Compound; Symmetry; Theory; Result
AgBSiO4; I-4, tetragonal; MACE-MPA-0 (machine-learned potential); "volume of the unit cell 162.6 Å³; number of formula units Z 2"
WN; P63mc, hexagonal; r2SCAN; "cell volume (4 atoms) 47.03 Å³; volume per atom 11.76 Å³"